First-principles data

r2SCAN+rVV10 predicts that BaPdSnBi intermetallic [Cmcm] (remark: metallic, and in good metals electrons carry most of the heat) has a B/G of 2.48, a speed of sound (longitudinal) of 3.27 km/s, a transverse wave speed cT of 1.68 km/s, an average sound velocity of 1.88 km/s, a Debye temperature θD of 182 K and a minimum lattice thermal conductivity of 0.39 W/(m·K).